{"formula": "Al2BaSb2O7", "sg": "#155", "xc": "r2SCAN shifted to the HSE06 gap", "absorption threshold for vertical transitions at α = 1 μm⁻¹ [eV]": 4.75, "calculated absorption onset energy minus bandgap [eV]": 0.30, "absorption threshold for vertical transitions at α = 10 μm⁻¹ [eV]": 4.75, "optical absorption coefficient for vertical transitions at a wavelength of 589 nm [per μm]": 0.00, "maximum theoretical PV efficiency for a 0.5-micrometer-thick absorber (direct absorption only) [%]": 0.0}